DFT results

crystal & symmetry & case & method & high-frequency dielectric constant with the band gap corrected to the HSE06 value & static dielectric constant with the band gap corrected to the HSE06 value \\
\hline
BaCdOTe & P6$_{3}$mc & - & PBEsol, with the gap widened to HSE06's & 5.6 & 13.1 \\
Al$_{2}$Te$_{3}$ & Cc & carriers: holes & PBEsol, with the gap widened to HSE06's & 7.3 & 9.9 \\